[PET-MAD] S4SeZn5 (space group I-4m2), temperature: 1200: difference between the highest and lowest coefficients of linear thermal expansion along the lattice axes over 300–1200 K, from molecular dynamics with a universal machine-learning interatomic potential = 0.5 ppm/K